{"formula": "Y6TaO12", "sg": "R-3", "xc": "r2SCAN", "bulk modulus K at T = 0 K [GPa]": 157, "bulk modulus K at room temperature [GPa]": 154, "isobaric heat capacity at room temperature [J/(mol K)]": 395, "specific heat capacity at room temperature [kJ/(kg K)]": 0.436, "electronic specific heat Cel [J/(mol K)]": 4}
{"formula": "ordered CuAlSe0.5S1.5", "sg": "C2", "xc": "r2SCAN", "bulk modulus K at T = 0 K [GPa]": 82, "bulk modulus K at room temperature [GPa]": 80, "isobaric heat capacity at room temperature [J/(mol K)]": 88.8, "specific heat capacity at room temperature [kJ/(kg K)]": 0.498}
{"formula": "rhombohedral BiAlO3", "sg": "R3c", "xc": "r2SCAN", "bulk modulus K at T = 0 K [GPa]": 126, "bulk modulus K at room temperature [GPa]": 122, "isobaric heat capacity at room temperature [J/(mol K)]": 96.0, "specific heat capacity at room temperature [kJ/(kg K)]": 0.339}